Q: What does HSE06 fit to orders, Monte Carlo give for BaTcO₃ (barium technetium oxide) (space group Pm3̄m) (transition: Néel)?
A: The Néel temperature from HSE06 energy mapping is 861 K.